NiMnS3 (R-3) was studied in DFT-r2SCAN, where its second-order elastic constant C11 equals 176 GPa, its second-order elastic constant C12 equals 47.7 GPa, its second-order elastic constant C13 equals 58.4 GPa, its second-order elastic constant C33 equals 150 GPa, its second-order elastic constant C44 equals 65.2 GPa and its second-order elastic constant C14 equals -5.5 GPa.
Ca3(BH4)3(BO3) (#36) was studied in DFT-r2SCAN, where its second-order elastic constant C11 equals 84.3 GPa, its second-order elastic constant C12 equals 34.0 GPa, its second-order elastic constant C13 equals 33.4 GPa, its second-order elastic constant C22 equals 81.9 GPa, its second-order elastic constant C23 equals 28.1 GPa and its second-order elastic constant C33 equals 91.5 GPa.